Simulation summary

## Ba4PtO6 (R-3c, no. 167)
r2SCAN results
pressure derivative of the band gap: 10.1 meV/GPa
calculated volumetric deformation potential of the energy gap: -0.87 eV
calculated logarithmic volume derivative of the minimum direct bandgap: -0.72 eV
bulk modulus: 85.6 GPa

## Al2Te4O11 (P2_1/c, no. 14)
r2SCAN results
pressure derivative of the band gap: -15.2 meV/GPa
calculated volumetric deformation potential of the energy gap: 0.95 eV
calculated logarithmic volume derivative of the minimum direct bandgap: 1.26 eV
bulk modulus: 62.5 GPa

## BaTa4O11 (P6_322, no. 182)
r2SCAN results
pressure derivative of the band gap: 23.5 meV/GPa
calculated volumetric deformation potential of the energy gap: -4.30 eV
bulk modulus: 183 GPa

## KSrPS4 (Pnma, no. 62)
r2SCAN+rVV10 results
pressure derivative of the band gap: -71.4 meV/GPa
calculated volumetric deformation potential of the energy gap: 1.61 eV
calculated logarithmic volume derivative of the minimum direct bandgap: 1.76 eV
bulk modulus: 22.6 GPa